At the r2SCAN level, LaPd3Pt2 in #191 shows a lanthanum 5d density of states at the Fermi energy per eV per lanthanum atom of 0.18, a lanthanum 4f density of states at the Fermi energy per eV per lanthanum atom of 0.044, a palladium 4d density of states at the Fermi energy per eV per palladium atom of 0.89 and a platinum 5d density of states at the Fermi energy per eV per platinum atom of 0.64.
According to r2SCAN, ZnZr2Se4 in #227 has a zinc 3d density of states at the Fermi energy per eV per zinc atom of 0.003, a zirconium 4d density of states at the Fermi energy per eV per zirconium atom of 1.76 and a selenium 4p density of states at the Fermi energy per eV per selenium atom of 0.11.
At the r2SCAN level, W2Cr in #63 shows a tungsten 5d density of states at the Fermi energy per eV per tungsten atom of 0.30 and a chromium 3d density of states at the Fermi energy per eV per chromium atom of 0.55.
At the r2SCAN level, Sc3Mn2RuGe3 in Amm2 shows a scandium 3d density of states at the Fermi energy per eV per scandium atom of 0.61, a manganese 3d density of states at the Fermi energy per eV per manganese atom of 0.76, a ruthenium 4d density of states at the Fermi energy per eV per ruthenium atom of 0.63, a germanium 4s density of states at the Fermi energy per eV per germanium atom of 0.012 and a germanium 4p density of states at the Fermi energy per eV per germanium atom of 0.15.